| Formula | Symmetry | System | Functional | Remark | Result |
|---|---|---|---|---|---|
| Pb6H18F2N2Pd | C2/m | - | r2SCAN+rVV10 | - | hole conductivity effective mass (directional harmonic mean) 0.575 m_0 |
| corundum-type In$_{2}$S$_{3}$ | - | sheared by +1.8% between the [11$\bar{2}$0] and [1$\bar{1}$00] axes | DFT (PBEsol) | - | hole conductivity effective mass (directional harmonic mean) 0.653 m_0; elastic strain energy 0.586 meV/atom; tangential stress 0.477 GPa |
| CdCsAs$_{3}$O$_{6}$ | R3 | - | DFT (r2SCAN) | doubtful | hole conductivity effective mass (directional harmonic mean) 1.087 m_0 |
| strontium tin sulfide (SrSnS$_{2}$) | R$\bar{3}$m | - | DFT (r2SCAN) | - | hole conductivity effective mass (directional harmonic mean) 0.375 m_0; total-energy difference E − E_Amm2 56.96 meV/atom |
| K4In4As3P | P1 | - | hybrid DFT (HSE06) | - | hole conductivity effective mass (directional harmonic mean) 0.731 m_0; mixing energy relative to KInP and KInAs in the C2/m structure 1.285 meV/atom |
| GaBa$_{2}$SbO$_{6}$ | Fm$\bar{3}$m | - | mTASK | doubtful | hole conductivity effective mass (directional harmonic mean) 1.044 m_0 |
| Zn$_{3}$STe$_{2}$ | P3m1 | +1% uniaxial deformation along [1$\bar{1}$00] | GLLB-SC | - | hole conductivity effective mass (directional harmonic mean) 0.295 m_0 |
| scandium aluminum tantalum oxide (ScAlTa$_{2}$O$_{8}$) | P2/m | - | r2SCAN+rVV10 | - | hole conductivity effective mass (directional harmonic mean) 1.838 m_0 |
| AlCuSi$_{2}$O$_{6}$ | R32 | - | hybrid DFT (HSE06) | doubtful | hole conductivity effective mass (directional harmonic mean) 2.790 m_0 |
| Sc$_{2}$Si$_{4}$O$_{11}$ | P$\bar{1}$ | +1.6% uniaxial deformation along [100] | r2SCAN+D3(BJ) | doubtful | hole conductivity effective mass (directional harmonic mean) 5.830 m_0 |
| CH$_{7}$In$_{3}$O | P$\bar{1}$ | - | rVV10 | - | hole conductivity effective mass (directional harmonic mean) 1.195 m_0; Hill shear modulus 4.61 GPa; Hill Young's modulus E$_{H}$ 11.78 GPa; Hill-averaged Poisson ratio 0.278 |
| NaKSe | R-3m | - | mTASK | doubtful | hole conductivity effective mass (directional harmonic mean) 3.474 m_0 |
| Sr$_{4}$Ba$_{2}$N$_{3}$H$_{3}$ | C2/m | under biaxial strain of +1.5% in the (010) plane, other dimensions fixed | vdW-DF2 | doubtful | hole conductivity effective mass (directional harmonic mean) 3.242 m_0 |
| Na2SrCaSb2 | P-4m2 | 1 + 1 superlattice | WC | doubtful | hole conductivity effective mass (directional harmonic mean) 3.446 m_0 |
| S | R-3 | at 1.5 GPa | EV93 | - | hole conductivity effective mass (directional harmonic mean) 2.723 m_0 |
| gold rhodium sulfide (AuRhS$_{2}$) | P6$_{3}$/mmc | - | DFT (PBEsol) | - | hole conductivity effective mass (directional harmonic mean) 0.922 m_0; Hill shear modulus 33.04 GPa; Hill Young's modulus E$_{H}$ 90.67 GPa; c$_{11}$ 144.5 GPa; c$_{12}$ 69.41 GPa |
| Zn$_{3}$Mg$_{3}$S$_{2}$Se$_{4}$ | Cm | - | DFT (r2SCAN) | - | hole conductivity effective mass (directional harmonic mean) 0.559 m_0 |
| VH$_{4}$O$_{2}$BrCl | Cm | - | DFT (r2SCAN) | not the ground state | hole conductivity effective mass (directional harmonic mean) 3.859 m_0; maximum zone-centre vibrational frequency of the computational cell 3653 cm-1; highest spin magnetic moment among all atomic sites 2.410 Bohr magnetons |
| barium hafnium sulfide (BaHfS$_{3}$) | R$\bar{3}$ | - | DFT (LDA) | doubtful | hole conductivity effective mass (directional harmonic mean) 0.682 m_0 |
| C$_{5}$H$_{6}$N$_{2}$O$_{5}$ | P$\bar{1}$ | (001) biaxial strain, ε = +2.4% | r2SCAN+rVV10 | - | hole conductivity effective mass (directional harmonic mean) 2.117 m_0 |
| CaGe$_{2}$S$_{3}$ | P$\bar{3}$m1 | - | DFT (PBEsol) | - | hole conductivity effective mass (directional harmonic mean) 0.204 m_0; Hill shear modulus 45.47 GPa; Hill Young's modulus E$_{H}$ 111.6 GPa; c$_{11}$ 123.3 GPa; c$_{12}$ 30.80 GPa |
| titanium platinum nickel silicide (Ti$_{3}$Pt$_{2}$NiSi$_{3}$) | P3m1 | -1% uniaxial deformation along [11$\bar{2}$0] | LAK | - | hole conductivity effective mass (directional harmonic mean) 1.124 m_0 |
| K2Li3Br5 | C2/m | - | DFT (r2SCAN) | - | hole conductivity effective mass (directional harmonic mean) 1.241 m_0 |
| SrRaSTe | R3m | at the lattice parameters of BaSrSTe | DFT (r2SCAN) | - | hole conductivity effective mass (directional harmonic mean) 0.515 m_0; Hill shear modulus 23.87 GPa; Hill Young's modulus E$_{H}$ 60.89 GPa; c$_{11}$ 72.78 GPa; c$_{12}$ 26.33 GPa |
| Ag2CdGeSe2Te2 | C2 | - | DFT (r2SCAN) | doubtful: the gap is so narrow that the bands may be inverted | hole conductivity effective mass (directional harmonic mean) 0.568 m_0 |
| potassium gold bromide (KAuBr$_{2}$) | P6$_{3}$/mmc | - | DFT (r2SCAN) | doubtful | hole conductivity effective mass (directional harmonic mean) 1.807 m_0 |
| tin zirconium fluoride (Sn$_{2}$ZrF$_{8}$) | C2/m | - | rVV10 | - | hole conductivity effective mass (directional harmonic mean) 1.045 m_0 |
| C$_{14}$H$_{8}$S$_{2}$ | P2$_{1}$/c | - | HSE06+D3(BJ) | doubtful | hole conductivity effective mass (directional harmonic mean) 5.173 m_0 |
| strontium platinum oxide (Sr$_{3}$PtO$_{4}$) | I4/mmm | - | DFT (LDA) | - | hole conductivity effective mass (directional harmonic mean) 2.029 m_0 |
| BaAs2P | C2/m | - | HLE17 | - | hole conductivity effective mass (directional harmonic mean) 0.708 m_0 |
| tetragonal Cs₄OBrI | I4mm, #107 | - | DFT (PBEsol) | doubtful | hole conductivity effective mass (directional harmonic mean) 1.010 m_0 |
| beryllium cadmium selenide (BeCdSe$_{2}$) | Pmn2$_{1}$ | - | DFT (r2SCAN) | doubtful | hole conductivity effective mass (directional harmonic mean) 0.757 m_0 |